DFT results

## C15 Al$_{2}$Ca
GGA-PBEsol results
Poisson's ratio (Hill average): 0.197
longitudinal speed of sound in a polycrystal: 6.924 km/s
transverse speed of sound in a polycrystal: 4.253 km/s
elastic Debye temperature: 507.1 K

## Hf$_{2}$TlTe$_{4}$ in R3m
r²SCAN+rVV10 results
exfoliation energy: 20.2 meV/Å²

## MoAsTe in R-3m
the Wannier-Mott model (on r²SCAN's masses and permittivity) results
radius of the exciton by the Wannier-Mott model: 11.3 Å
binding energy of the exciton by the Wannier-Mott model: 0.037 eV

## Ti$_{2}$SiH in I4/mcm
r2SCAN meta-GGA results
density: 4.33 g/cm³
energy above competing phases: -35 meV/atom
cohesive energy: 4.85 eV/atom
states at Fermi level: 0.48 per eV per atom

## hexagonal Ce$_{2}$O$_{3}$
r2SCAN meta-GGA results
density: 6.92 g/cm³
energy above competing phases: 25 meV/atom
cohesive energy: 6.92 eV/atom
lab value: density 6.86 g/cm³ (293 K)

## HfNiGe in F-43m
PET-OMat-S (machine-learned potential) results
volume: 16.7 Å³ per atom

## rutile CrO$_{2}$
r²SCAN+U results
formation energy: -2.08 eV per atom
lab value: formation enthalpy -598 kJ/mol (298 K)

## Co$_{4}$Ti$_{3}$Si$_{4}$ in Immm
GGA-PBE results
formation energy: -0.74 eV per atom